DFT results

Crystal & Functional & Work of separation [J/m²] & Shortest distance across [Å] & Contact potential [eV] \\
\hline
zirconium carbide (100) on a molybdenum disilicide (001) substrate & r2SCAN+rVV10 & 3.95 & 1.90 & -0.72 \\